First-principles data

[HSE] Sc3SiC (Pm-3m): density of states within about 0.4 eV of the Fermi level = 0.373 states/eV per atom, highest zone-centre vibration of the computed cell = 605.1 cm⁻¹
[DD-RSH-CAM] anatase titanium dioxide (I41/amd), silicon interstitial defect (Si_i): emission width at 300 K (hole capture at charge +3) = 0.84 eV